Calculated properties

vdW-DF-cx run on tetragonal Mo2RuCo (space group P4/mmm) finished: unit cell volume (4 atoms) = 54.29 Å³
PBE run on trigonal CdPbTe2 (space group P3m1) finished: unit cell volume = 166.6 Å³, number of atoms in the cell = 4, volume per atom = 41.64 Å³
r2SCAN+rVV10 run on orthorhombic SrZnB4 (space group Cmmm) finished: unit cell volume (Z = 4) = 269.0 Å³, volume per atom = 11.21 Å³
r2SCAN run on orthorhombic K3PaO4 (space group Cmmm) finished: unit cell volume (Z = 2) = 290.6 Å³, volume per atom = 18.16 Å³
LDA run on orthorhombic Y2PtP (space group Amm2) finished: unit cell volume = 163.8 Å³, number of atoms in the cell = 8
rigid-ion Morse (force field) run on MgZnO2 (space group Cm) finished: unit cell volume = 284.2 Å³, number of atoms in the cell = 24
r2SCAN run on cubic Be4TeO3 (space group P-43m) finished: unit cell volume = 83.49 Å³, number of formula units Z = 1, volume per atom = 10.44 Å³
r2SCAN+U run on Cu2MnF8 (space group Fmm2) finished: unit cell volume = 478.7 Å³, number of formula units Z = 4, volume per atom = 10.88 Å³
PET-OMAD-S (machine-learned potential) run on hexagonal W6ZnSiS6 (space group P-6) finished: unit cell volume (Z = 1) = 230.3 Å³
r2SCAN run on tetragonal MnNiAl2 (space group I4/mmm) finished: unit cell volume (8 atoms) = 101.9 Å³
PBE run on tetragonal Nb4TiN5 (space group I4/mmm) finished: unit cell volume = 211.8 Å³, number of formula units Z = 2, volume per atom = 10.59 Å³
r2SCAN run on hexagonal SrAu6Ga4 (space group P-6m2) finished: unit cell volume (Z = 1) = 207.7 Å³, volume per atom = 18.88 Å³
PBEsol run on Ga2AlBN4 (space group Pm) finished: unit cell volume (8 atoms) = 76.96 Å³
PBEsol run on β-NaFeO2-type magnesium silicon nitride finished: unit cell volume = 170.5 Å³, number of atoms in the cell = 16
r2SCAN+D3(BJ)-ATM run on monoclinic MgCdSeTe (space group Cc) finished: unit cell volume = 486.3 Å³, number of atoms in the cell = 16
PBEsol run on rhombohedral Pt3Cu (space group R-3m) finished: unit cell volume (hexagonal axes) = 170.8 Å³, number of formula units Z = 3
PBEsol run on tetragonal Ag2MnSiSe4 (space group I-4) finished: unit cell volume (16 atoms) = 381.5 Å³
CHGNet 0.3.0 (machine-learned potential) run on diamond-cubic Ge (space group Fd-3m) finished: unit cell volume (8 atoms) = 190.9 Å³
r2SCAN run on orthorhombic LiBiHf2O6 (space group Pmc21) finished: unit cell volume (20 atoms) = 253.0 Å³
r2SCAN run on tetragonal Mn2Ni3Ge (space group P4/nmm) finished: unit cell volume = 146.2 Å³, number of atoms in the cell = 12, volume per atom = 12.18 Å³
PBE run on R-phase bismuth ferrite finished: unit cell volume (hexagonal axes, Z = 6) = 384.0 Å³
r2SCAN run on monoclinic CuMg2I2Br3 (space group P21/m) finished: unit cell volume = 493.1 Å³, number of atoms in the cell = 16, volume per atom = 30.82 Å³
r2SCAN run on Ba4La4Cu4O9(BO3)3 (space group Pmm2) finished: unit cell volume = 474.2 Å³, number of formula units Z = 1
PBE run on GeB2O5 (space group P-421m) finished: unit cell volume (Z = 2) = 282.1 Å³